Computed values

- Ag2Ba3 [I4/mmm, tetragonal]: r²SCAN+rVV10 colour CIELAB (L*) 65, colour CIELAB (a*) 12, colour CIELAB (b*) -14, colour CIELAB (C*) 18
- Co3Si [Fm-3m, cubic], double counting: fixed, bands: pbesol, kelvin: 600: PBEsol+DMFT at 600 K with a fixed double counting, paramagnetic paramagnet's gap by DMFT 0.0 eV, paramagnet's largest lasting local moment along one axis by DMFT 1.61 μB, largest instantaneous local moment along one axis by DMFT 1.85 μB [experiment: Co3Si (phase not stated): band gap = 0 eV (metallic, no gap)]
- LiIBr2 [C2/m, monoclinic]: PBEsol (remark: doubtful) mean electronic relative permittivity 5.144, long-wavelength refractive index (mean over directions) 2.268
- Ti2PdBa4O10 [Cmce, orthorhombic]: r2SCAN rms displacement at 298 K (Ba, a) 0.083 Å, rms displacement at 298 K (Ba, b) 0.079 Å, rms displacement at 298 K (Ba, c) 0.104 Å, rms displacement at 298 K (Pd, a) 0.061 Å, rms displacement at 298 K (Pd, b) 0.068 Å, rms displacement at 298 K (Pd, c) 0.061 Å
- AlK3As2 [P-1, triclinic], aluminum self-interstitial (Al_i), at the chemical potential limit most favorable to the defect: r²SCAN+rVV10 with HSE06 band edges formation energy with Fermi level in mid gap 1.41 eV
- Ge3P2Se3 [R3m]: HSE06 computed least direct gap 0.98 eV
- Ba3O [Cmme]: r²SCAN+rVV10 mean Bader basin volume (Ba) 65.4 Å³, mean Bader basin volume (O) 19.3 Å³
- Al5Fe6V [C2/m, monoclinic]: r2SCAN field gradient Vzz (V) 0.85 ×10²¹ V/m², field gradient's asymmetry (V) 0.99, quadrupole coupling size (V) 1.07 MHz, highest NQR line (V) 0.205 MHz
- B2 TlCl: MACE-MPA-0 (a learned potential that was trained on PBE), at its own relaxed structure and not DFT's energy of formation -1.0 eV per atom [experiment: formation enthalpy = -204.1 kJ/mol (298 K)]
- a-ITZO (Sn:In:Zn = 50:25:25): r²SCAN+rVV10 (remark: a learned potential made the glass) harmonic heat capacity (100 K) 0.172 J/(g K), harmonic heat capacity (150 K) 0.251 J/(g K), harmonic heat capacity (200 K) 0.312 J/(g K), harmonic heat capacity (250 K) 0.356 J/(g K), harmonic heat capacity (300 K) 0.389 J/(g K), harmonic heat capacity (400 K) 0.430 J/(g K)
- Pt8MnLa3 [R3m, rhombohedral]: r2SCAN magnetisation 0.24 T, spin polarisation at Fermi level 1 %
- CdPd9Ni2Te2 [P4/mmm, tetragonal], double counting: fixed, bands: pbesol, kelvin: 600: PBEsol+DMFT at 600 K with a fixed double counting, paramagnetic paramagnet's gap by DMFT 0.0 eV, paramagnet's largest lasting local moment along one axis by DMFT 0.78 μB, largest instantaneous local moment along one axis by DMFT 1.05 μB
- La2WTe6O18 [P3c1]: r²SCAN+rVV10 shifted to the HSE06 gap onset of direct absorption at 1 per μm 4.03 eV, computed onset above band gap 0.28 eV, onset of direct absorption at 10 per μm 4.48 eV, direct absorption at 589 nm 0.00 per μm, efficiency of an ideal solar cell 0.5 μm thick by direct absorption 0.1 %
- MnFe5Si2 [P-4m2, tetragonal]: SevenNet-l3i5 (machine-learned potential) bulk modulus 239 GPa
- FeBa2Ge2O7 [P-42_1m, tetragonal], (110) slab, GeO-terminated, with 2 O beneath, from the bulk band edges: r²SCAN+U surface electron affinity 2.8 eV
- Al3Au3La [Pmmn, orthorhombic]: PBEsol bulk modulus 110 GPa
- Ca4C3S [P1, triclinic]: r2SCAN interband ε2 (3 eV) 6.7, interband ε2 (5 eV) 3.8
- Al4NiLa [Cmcm, orthorhombic]: r2SCAN electrons per atom (filled shells, Al 3p) 2.1, band centre from the Fermi level (filled shells, Al 3p) -3.26 eV
- NpSc2FeO8 [Cmmm, orthorhombic]: r²SCAN+U shifted to the HSE06 gap computed onset above band gap 0.10 eV, onset of direct absorption at 10 per μm 3.38 eV, direct absorption at 589 nm 0.00 per μm, efficiency of an ideal solar cell 0.5 μm thick by direct absorption 10.3 %
- ScLu2O2 [I4/mmm, tetragonal]: r2SCAN density of states within about 0.2 eV of the Fermi level 0.711 states/eV per atom, shear modulus (Hill average) 31.82 GPa, Young's modulus (Hill average) 80.97 GPa, elastic constant C11 125.3 GPa, elastic constant C12 51.58 GPa, elastic constant C13 25.27 GPa
- YFeSi2 [P21/m]: r2SCAN largest spin moment within a sphere 0.84 μB
- Nb2FeSe4 [C2/m, monoclinic]: HSE06 computed band gap 0.0 eV
- CaHfS3O12 [R3c, rhombohedral]: r2SCAN static permittivity 7
- LiCaPb [P-6m2]: r2SCAN elastic constant (C11) 74.3 GPa, elastic constant (C12) 18.5 GPa, elastic constant (C13) 13.6 GPa, elastic constant (C33) 56.6 GPa, elastic constant (C44) 26.4 GPa